Computed values

compound & symmetry & functional & remark & result \\
\hline
WC-type NbN & P-6m2 & PBE & - & cell volume 21.86 Å³; number of atoms in the cell 2; volume per atom 10.93 Å³ \\
Sn2PtS3Se3 & P3m1 & r²SCAN+D3(BJ) & - & unit cell volume 206.8 Å³; number of atoms in the cell 9; volume per atom 22.98 Å³ \\
Mg2STe & I-42d & vdW-DF3-opt2 & - & conventional cell volume 442.9 Å³; number of atoms in the cell 16 \\
Sr2PtAl & R3m & r2SCAN & - & unit-cell volume (hexagonal axes, Z = 3) 409.0 Å³ \\
Na₂LaBiTe₃S & Pm & LDA & - & unit cell volume (Z = 1) 235.6 Å³; volume per atom 29.45 Å³ \\
AgCu₂O₄ & Imma & r2SCAN & - & conventional cell volume (28 atoms) 354.5 Å³; volume per atom 12.66 Å³ \\
HfZrO₄ & I4₁/a & PBE & - & unit cell volume (24 atoms) 273.3 Å³; volume per atom 11.39 Å³ \\
Sn₃Se₂Te & Immm & PBEsol & - & cell volume (12 atoms) 335.0 Å³; volume per atom 27.92 Å³ \\
K3SbS4 & Cmc21 & PBE & - & cell volume 985.2 Å³; number of formula units Z 4 \\
WMoN₂ & Pmm2 & PBEsol & - & volume of the conventional unit cell 40.01 Å³; number of formula units Z 1 \\
Ga₂BAs₃ & I-4m2 & PBEsol+D3(BJ) & - & unit-cell volume (12 atoms) 229.6 Å³ \\
CaCo2F6 & P-31m & r²SCAN+U & - & unit cell volume (Z = 1) 117.7 Å³ \\
Fe3Pd3Mn2 & Pmmm & PBEsol & not the ground state & conventional cell volume 106.1 Å³; number of atoms in the cell 8 \\
Zr6CN4O & C2 & PET-OMat-S (machine-learned potential) & - & volume of the conventional unit cell 296.4 Å³; number of formula units Z 2; volume per atom 12.35 Å³ \\
Ca₅Ni₉P₇ & P-6 & PBE & - & cell volume V (21 atoms) 325.3 Å³ \\
Y₂ZrIr₃ & P4/mmm & MS0 & - & conventional cell volume 114.6 Å³; number of formula units Z 1; volume per atom 19.09 Å³ \\